Simulation summary

- ordered MgSb0.5As1.5 (space group Cmc21, #36), at p = 1 GPa: HSE06 distance from antimony to the furthest atom in its first coordination sphere 2.640 angstrom, volume strain ε_V -1.913 %